First-principles data

1. HfO₄Zr (#115), +2% (001) biaxial strain: HSE06@PBE calculated smallest direct gap 5.996 eV
2. LaOS(110) surface (#64), 8.0 Å slab: BLYP+D3(BJ) calculated smallest direct gap 2.145 eV
3. B1 BaS, -1% (001) biaxial strain: hybrid DFT (HSE06) calculated smallest direct gap 3.180 eV [measured: unstrained BaS (NaCl type, Fm-3m): smallest direct gap = 3.94 eV (single crystal, 2 K, direct gap at X point)]
4. MgCdS2 (P3m1): HSE06@PBE calculated smallest direct gap 2.833 eV